Computed values

Sr2Ir4AlGe3 (P-4m2) by r2SCAN meta-GGA => modulus of rigidity (G) 54.0 GPa, Young's modulus (Y) 143 GPa, Poisson ratio (ν) 0.32, density 10.5 g/cm³, bulk modulus of elasticity 134 GPa, universal anisotropy index (5G_V/G<sub>R</sub> + K<sub>V</sub>/K<sub>R</sub> − 6) 0.13
NiRh<sub>2</sub>Te<sub>4</sub> (C2/m, monoclinic), j: 0.0, double counting: fixed, bands: pbesol, kelvin: 600 by PBEsol+DMFT at 600 K with J = 0 eV and a fixed double counting => magnetic-ion contribution to the states at the poorer edge of the DMFT gap (0 if there is no gap or a wide band sets it) 0.00 %